We ran DD-RSH-CAM on C₃Mg₂ (C2/m, monoclinic) and found that its theoretical minimum direct energy gap less the fundamental gap with the dielectric-dependent range-separated hybrid DD-RSH-CAM is 0.77 eV.

We ran DD-RSH-CAM with spin-orbit coupling on GaMg₂N₄Sb (Pmn2₁, orthorhombic) and found that its theoretical minimum direct energy gap less the fundamental gap with the dielectric-dependent range-separated hybrid DD-RSH-CAM is 0.00 eV.

We ran DD-RSH-CAM with spin-orbit coupling on La₂O₅S₂Zr₂ (I4/mmm, tetragonal) and found that its theoretical minimum direct energy gap less the fundamental gap with the dielectric-dependent range-separated hybrid DD-RSH-CAM is 0.00 eV.